Formula & Space group & Functional & Remark & E$_{f}$ [eV/atom] \\
\hline
Ti3Si & P42/n & r2SCAN meta-GGA & - & -0.53 \\
Rh2PdSb & I4/mmm & OFR2 & doubtful: it includes the strain energy of another functional's geometry & -0.24 \\
triclinic Ba$_{17}$CdCr$_{12}$S$_{36}$ & P1 & HSE06 hybrid DFT & - & -1.67 \\
cubic Fe$_{2}$SnV & Fm$\bar{3}$m & revPBE & - & -0.01 \\